Simulation summary

With r²SCAN, we obtain for AlIrSi6 in R-3 a formation enthalpy of -0.17 eV per atom.
Calculations on Ag2NpO4 in C2/m with r2SCAN+U yield a formation enthalpy of -1.74 eV per atom.